DFT results

GGA-PBEsol predicts that hexagonal ThPtP (thorium platinum phosphide) in P-6m2 has a density of 12.80 g/cm³ and a states at Fermi level of 0.66 per eV per atom.

PBEsol+DMFT at 600 K with J = 0.55 eV and a fixed double counting, paramagnetic predicts that tetragonal KCrCoP₂ (potassium chromium cobalt phosphide) in I-4m2 (j: 0.55, double counting: fixed, kelvin: 600) has a paramagnet's gap by DMFT of 0.0 eV, a mass enhancement by DMFT of 1.7, an electronic heat capacity coefficient γ by DMFT, per formula unit of 29.7 mJ/(mol K²), a paramagnet's largest lasting local moment along one axis by DMFT of 0.9 μB and a largest instantaneous local moment along one axis by DMFT of 2.08 μB.

a symmetry test for piezoelectricity predicts that tetragonal ordered Cs₀.₅Li₀.₅Cl in P4/nmm has a largest harvesting figure e31,f²/ε of 0.0 GPa, a hydrostatic piezoelectric coefficient of 0.0 pC/N, a largest piezoelectric shear coefficient of 0.0 pC/N and a largest coupling of a shear thickness vibration of 0.0 %.

HSE06@PBE gives monoclinic ordered HgAl₀.₅In₁.₅Se₄ in C2 a calculated band gap of 1.53 eV.

r²SCAN predicts that trigonal CaMg₃Se₄ (calcium magnesium selenide) in P3m1 has a mass that the first step gives off as Se of 55.2 %.

GGA-PBE gives Tl3Al in P4/mmm a density of 9.457 g/cm³, a mean distance to the nearest neighbour of 3.244 Å, a lattice constant a of 3.654 Å, a lattice constant c of 8.417 Å and a mean distance from the Tl site to its 12 nearest neighbours of 3.485 Å.

PW91 gives monoclinic Cs₅RbBr₆ (cesium rubidium bromide) in P2/m (uniaxially strained by -1.6% along [100]) (remark: doubtful) a hole mass (harmonic mean over directions) of 1.341 m_e.

SevenNet-0 (machine-learned potential) predicts that Hf3MoN4 in P-6m2 has a bulk modulus of 264 GPa.